Computed values

Mg2PtPd [I4/mmm] by PET-MAD-S 1.6 (machine-learned potential) (remark: doubtful: it relaxed to a cell whose proportions differ from the given one's by over 8%) → bulk modulus 101 GPa
WFe2 [P63/mmc] by r2SCAN meta-GGA → bulk modulus 229 GPa